crystal  space group  system  functional  remark  result
ZnNbHf  Amm2, no. 38  -  DFT (r2SCAN)  -  L* value 78; color coordinate a* 1; yellowness (b*) -1; metric chroma C*$_{ab}$ 2
Fe$_{13}$Si$_{3}$  Pm-3m, no. 221  -  DFT (r2SCAN)  -  average DOS within approximately ±0.4 eV of the Fermi level 0.698 states/eV per atom; near-E$_{F}$ spin polarization -37.99 %; largest on-site spin moment 2.705 μB
trigonal Se  P3121  at 600 K  r²SCAN+rVV10  -  intragrain lattice thermal conductivity along a for a grain size of 100 nm 0.45 W m-1 K-1; b-axis lattice thermal conductivity of a single 100 nm grain 0.45 W m-1 K-1; phonon thermal conductivity in the c direction inside one 100 nm grain 2.0 W m-1 K-1
NASICON-type Ti$_{4}$SnP$_{6}$O$_{24}$  -  -  DFT (r2SCAN)  -  formation energy per atom -2.69 eV per atom
Hg2Zn3S2Te3  Imm2  -1% uniaxial strain along [100]  HSE12+SOC  -  V/N 27.1 A^3/atom
Cs$_{3}$YP$_{2}$O$_{8}$  P2$_{1}$, no. 4  Y$_{\mathrm{Cs}}$, site 2a at 0.33 0.6 0.96, in the growth that favours it most  r²SCAN with HSE06 band edges  further charges may be stable  ΔH$_{f}$ (E$_{F}$ = E$_{VBM}$ + E$_{g}$/2) 1.46 eV
NaHS  I4/m, no. 87  +2.4% biaxial strain in the (001) plane, other dimensions held  PBEsol+D3  -  energy difference ΔE with respect to the unstrained lattice 2.807 meV atom⁻¹; mean in-plane normal stress in the tension-positive convention 1.374 GPa
Li2Ga3SbO8  R-3m  -  r²SCAN shifted to the HSE06 gap  -  index of refraction at 589 nm for light polarized perpendicular to the c-axis 1.83; refractive index n$_{c}$ at 589 nm 1.86
PN4H8Cl  Pbcn  -  r²SCAN+rVV10  -  energy above the ground-state hull 17 meV atom⁻¹; E$_{coh}$ 3.60 eV per atom; volumetric mass density 1.59 g/cm^3
Ti$_{5}$CaO$_{11}$  Pnma, no. 62  -  DFT (r2SCAN)  -  phonon frequency ω of the mode with the highest Raman intensity 520 1/cm; area percentage of the strongest Raman peak 18; differential Raman cross section per unit volume of the strongest line 1300 ×10⁻⁹ per cm per sr; total Raman scattering efficiency 7300 ×10⁻⁹ per cm per sr; ⟨ε$_{∞}$⟩ 5.25
Rh3Zn5  Cmmm  -  hybrid DFT (HSE06)  -  calculated bandgap energy 0.00 eV
Cs$_{2}$H$_{2}$FCl$_{3}$  Fmm2, no. 42  -  hybrid DFT (HSE06)  -  calculated bandgap energy 6.09 eV
TiCoPtZn  F-43m  (100) surface, ending in half a plane of TiZn over CoPt  DFT (r2SCAN)  -  Δz of surface Ti (positive away from the slab center) -0.23 Å; Δz of surface Zn (positive away from the slab center) -0.15 Å
InPt$_{4}$Mg$_{3}$  I4/mmm, no. 139  -  DFT (r2SCAN)  -  hyperbolic window width 0.00 eV; avg. Im ε$_{inter}$ for λ from 800 to 2500 nm 21
CdHgO$_{2}$  C2/m, no. 12  Vac$_{\mathrm{Hg}}$  r²SCAN with HSE06 band edges  The perfect crystal gains by a distortion that a defect or a carrier set off in another calculation, so it is probably unstable at 0 K, and these numbers are for the undistorted form  ZPL energy for electron capture by the +2 charge state 1.42 eV
CuMg$_{2}$Ca$_{2}$P$_{3}$  P6$_{3}$/mmc, no. 194  holes  r²SCAN with spin–orbit coupling  The undoped crystal's own electrons and holes change the coefficient by 10 μV/K or more up to 10¹⁹ per cm³ at 900 K, and the second set's often at heavier doping and lower temperature too. Those values hang on the gap, and on giving electrons and holes the same relaxation time. r2SCAN usually makes a gap too narrow. HSE06 gives these bands a gap of 1.15 eV  S at carrier concentration 1e+18 cm⁻³ and T = 300 K 486 μV/K; S at carrier concentration 1e+19 cm⁻³ and T = 300 K 292 μV/K; S at carrier concentration 1e+20 cm⁻³ and T = 300 K 119 μV/K; S at carrier concentration 1e+21 cm⁻³ and T = 300 K 15 μV/K
ZnLuCsSe$_{3}$  Cmcm, no. 63  -  r²SCAN+rVV10  -  calculated lowest direct bandgap 2.64 eV
monoclinic C3H9AlCl3P  P21/m, #11  -  r²SCAN+rVV10  -  ω$_{max}$ 3141 1/cm; ⟨ω$_{ph}$⟩ 1033 1/cm; Θ$_{D}$ from the first moment of the phonon DOS 1982 K; width of the largest phonon bandgap 1559 1/cm; vibrational zero-point energy 192.2 meV atom⁻¹; specific heat capacity at constant volume c$_{V}$ (T = 298 K) 0.991 kJ/(kg K)
Mg4Te3Se  P-4m2  (114) surface, ending in Mg4Te3Se over Mg4Te3Se, from the bulk band edges  r²SCAN+rVV10  -  surface ionization energy 6.13 eV
ZrSeTe  I212121  +0.5% uniaxial strain along [010]  DFT (r2SCAN)  -  V/N 38.1 A^3/atom
Pm-3m LaSn3(111) on P-3m1 La2O3(0001)  -  -  r²SCAN+rVV10  this method failed a lab check: work of separation  separation work 0.968 J/m2
TiZnN$_{2}$  I-42d, no. 122  holes  HSE06 with spin–orbit coupling  -  S at carrier concentration 1e+18 cm⁻³ and T = 900 K 786 μV/K; S at carrier concentration 1e+19 cm⁻³ and T = 900 K 587 μV/K; S at carrier concentration 1e+20 cm⁻³ and T = 900 K 390 μV/K; S at carrier concentration 1e+21 cm⁻³ and T = 900 K 203 μV/K
Pt$_{5}$Rh$_{6}$Ta  Cmmm, no. 65  -  DFT (r2SCAN)  -  DOS(E$_{F}$) 1.07 per eV per atom
Sc2PtGa3  Pmm2  -  DFT (r2SCAN)  -  average Bader charge of Sc 1.57 e; average Bader charge of Pt -1.64 e; average Bader charge of Ga -0.50 e
Ba$_{5}$P$_{4}$  Cmce, no. 64  holes  r²SCAN with spin–orbit coupling  The undoped crystal's own electrons and holes change the coefficient by 10 μV/K or more up to 10¹⁸ per cm³ at 900 K, and the second set's often at heavier doping and lower temperature too. Those values hang on the gap, and on giving electrons and holes the same relaxation time. r2SCAN usually makes a gap too narrow. HSE06 gives these bands a gap of 1.52 eV  S at carrier concentration 1e+18 cm⁻³ and T = 600 K 640 μV/K; S at carrier concentration 1e+19 cm⁻³ and T = 600 K 443 μV/K; S at carrier concentration 1e+20 cm⁻³ and T = 600 K 253 μV/K; S at carrier concentration 1e+21 cm⁻³ and T = 600 K 89 μV/K
Sn$_{2}$ZnAuCa$_{2}$  P-6m2, no. 187  -  DFT (r2SCAN)  -  V/N 24.9 A^3/atom
InPt$_{3}$Sr$_{2}$Si$_{4}$  P-4m2, no. 115  -  DFT (r2SCAN)  -  closest Pt–Si contact distance 2.43 Å; closest In–Si contact distance 2.66 Å; closest Sr–Si contact distance 3.24 Å
SnNi$_{6}$Te$_{2}$  I4mm, no. 107  -  DFT (r2SCAN)  -  V/N 15.1 A^3/atom
Sc$_{4}$H$_{11}$F  Cm, no. 8  -  N12-SX  -  calculated bandgap energy 0.00 eV
Ba$_{2}$Li$_{2}$TeO$_{6}$  R-3m, no. 166  -  hybrid DFT (HSE06)  -  calculated lowest direct bandgap 4.66 eV; calculated band gap in the presence of spin-orbit coupling 4.67 eV; calculated min. direct gap (incl. SOC) 4.67 eV
Cd$_{4}$AuPdLi$_{2}$  P4/mmm, no. 123  -  DFT (r2SCAN)  -  ε′(633 nm) -14; absorptive part ε$_{2}$ of the complex permittivity for 633 nm light 4.6
Ag3Au8In  P2/m  -  DFT (r2SCAN)  -  resistivity × MFP, worst axis 12.2 ×10⁻¹⁶ Ω m²